{"formula": "Mg2SnSiN4", "sg": "I-42m, no. 121", "xc": "r²SCAN", "remark": "signs depend on the cell's orientation", "ionic contribution to the electro-optic coefficient r41 [pm/V]": -0.94, "ionic contribution to the electro-optic coefficient r63 [pm/V]": -0.72}
{"formula": "SrLaAsS", "sg": "R3m, no. 160", "xc": "r2SCAN and r2SCAN+rVV10", "remark": "signs depend on the cell's orientation", "ionic contribution to the electro-optic coefficient r33 [pm/V]": -2.16, "ionic contribution to the electro-optic coefficient r13 [pm/V]": -2.79, "ionic contribution to the electro-optic coefficient r22 [pm/V]": 0.42, "ionic contribution to the electro-optic coefficient r51 [pm/V]": -1.36}
{"formula": "BaAu2SnS4 (barium gold tin sulfide)", "sg": "C222_1, no. 20", "xc": "r2SCAN and r2SCAN+rVV10", "remark": "signs depend on the cell's orientation", "ionic contribution to the electro-optic coefficient r63 [pm/V]": -1.15, "ionic contribution to the electro-optic coefficient r41 [pm/V]": -0.94, "ionic contribution to the electro-optic coefficient r52 [pm/V]": 0.74}
{"formula": "Mg3In2S6 (magnesium indium sulfide)", "sg": "R3, no. 146", "xc": "r2SCAN and r2SCAN+rVV10", "remark": "signs depend on the cell's orientation", "ionic contribution to the electro-optic coefficient r13 [pm/V]": 1.17, "ionic contribution to the electro-optic coefficient r11 [pm/V]": -0.33, "ionic contribution to the electro-optic coefficient r33 [pm/V]": 0.33, "ionic contribution to the electro-optic coefficient r51 [pm/V]": 0.13, "ionic contribution to the electro-optic coefficient r22 [pm/V]": -0.11, "ionic contribution to the electro-optic coefficient r41 [pm/V]": 0.08}
{"formula": "Y5AgSe8", "sg": "F-43m", "xc": "r2SCAN and r2SCAN+rVV10", "remark": "signs depend on the cell's orientation", "ionic contribution to the electro-optic coefficient r41 [pm/V]": 0.84}
{"formula": "BiAl(BO3)2", "sg": "C2, no. 5", "xc": "r²SCAN", "remark": "signs depend on the cell's orientation", "ionic contribution to the electro-optic coefficient r61 [pm/V]": -3.65, "ionic contribution to the electro-optic coefficient r63 [pm/V]": 1.24, "ionic contribution to the electro-optic coefficient r41 [pm/V]": 1.04, "ionic contribution to the electro-optic coefficient r12 [pm/V]": -2.39, "ionic contribution to the electro-optic coefficient r22 [pm/V]": -2.88, "ionic contribution to the electro-optic coefficient r43 [pm/V]": -1.66}
{"formula": "Cu2CdSiSe4", "sg": "Pmn21", "xc": "r²SCAN", "remark": "signs depend on the cell's orientation", "ionic contribution to the electro-optic coefficient r33 [pm/V]": 0.51, "ionic contribution to the electro-optic coefficient r23 [pm/V]": -0.78, "ionic contribution to the electro-optic coefficient r42 [pm/V]": -0.51, "ionic contribution to the electro-optic coefficient r13 [pm/V]": -0.43, "ionic contribution to the electro-optic coefficient r51 [pm/V]": -0.43}
{"formula": "Ag3MoO3F3", "sg": "R3, no. 146", "xc": "r²SCAN", "remark": "signs depend on the cell's orientation", "ionic contribution to the electro-optic coefficient r33 [pm/V]": 4.41, "ionic contribution to the electro-optic coefficient r22 [pm/V]": 1.91, "ionic contribution to the electro-optic coefficient r13 [pm/V]": 2.60, "ionic contribution to the electro-optic coefficient r51 [pm/V]": -0.01, "ionic contribution to the electro-optic coefficient r41 [pm/V]": 1.09, "ionic contribution to the electro-optic coefficient r11 [pm/V]": 0.79}
{"formula": "melilite-type Pr2Be2GeO7", "xc": "r²SCAN", "remark": "signs depend on the cell's orientation", "ionic contribution to the electro-optic coefficient r63 [pm/V]": -0.06, "ionic contribution to the electro-optic coefficient r41 [pm/V]": 0.05}